Calculated properties

K2LiNpSe4 (space group P2/m); r2SCAN+rVV10; average Bader charge of K 0.79 e; average Bader charge of Li 0.91 e; average Bader charge of Np 1.89 e; average Bader charge of Se -1.09 e
Tl2UZr2Se6 (space group C2/m); r2SCAN+rVV10; average Bader charge of Tl 0.61 e; average Bader charge of U 1.82 e; average Bader charge of Zr 1.90 e; average Bader charge of Se -1.14 e
CaMnGe$_3$ (space group No. 194); r2SCAN; average Bader charge of Ca 1.38 e; average Bader charge of Mn 0.48 e; average Bader charge of Ge -0.62 e
KSbClF$_3$ (space group No. 61); r2SCAN; average Bader charge of K 0.90 e; average Bader charge of Sb 2.13 e; average Bader charge of Cl -0.73 e; average Bader charge of F -0.77 e
CaLaPt$_2$Ga$_2$ (space group No. 164); r2SCAN; average Bader charge of Ca 1.41 e; average Bader charge of La 1.62 e; average Bader charge of Pt -1.58 e; average Bader charge of Ga 0.07 e
UNi$_2$As$_2$ (space group No. 129); r2SCAN; average Bader charge of U 1.61 e; average Bader charge of Ni -0.18 e; average Bader charge of As -0.63 e
Co$_2$SnP (space group No. 59); r2SCAN; average Bader charge of Co -0.04 e; average Bader charge of Sn 0.45 e; average Bader charge of P -0.36 e
HfNi$_5$P$_4$ (space group No. 71); r2SCAN; average Bader charge of Hf 1.83 e; average Bader charge of Ni 0.13 e; average Bader charge of P -0.62 e
YCuZnSi2 (space group I-4m2); r2SCAN; average Bader charge of Y 1.67 e; average Bader charge of Cu -0.29 e; average Bader charge of Zn 0.01 e; average Bader charge of Si -0.70 e
Zr$_2$Mn$_3$Ga (space group No. 194); r2SCAN; average Bader charge of Zr 1.14 e; average Bader charge of Mn -0.41 e; average Bader charge of Ga -1.05 e
Ca2N2Se (space group P-1); r2SCAN; average Bader charge of Ca 1.51 e; average Bader charge of N -0.77 e; average Bader charge of Se -1.48 e
ScZrSi (space group P-62m); r2SCAN; average Bader charge of Sc 1.36 e; average Bader charge of Zr 0.94 e; average Bader charge of Si -2.30 e
Ni$_4$AuZn$_3$ (space group No. 51); r2SCAN; average Bader charge of Ni -0.07 e; average Bader charge of Au -0.65 e; average Bader charge of Zn 0.30 e
SrAgAs (space group P-62m); r2SCAN; average Bader charge of Sr 1.39 e; average Bader charge of Ag -0.11 e; average Bader charge of As -1.28 e
Pd$_9$CuGa$_2$ (space group No. 123); r2SCAN; average Bader charge of Pd -0.19 e; average Bader charge of Cu 0.31 e; average Bader charge of Ga 0.70 e
La$_4$SnSeS$_2$ (space group No. 10); r2SCAN+rVV10; average Bader charge of La 1.56 e; average Bader charge of Sn -1.74 e; average Bader charge of Se -1.45 e; average Bader charge of S -1.53 e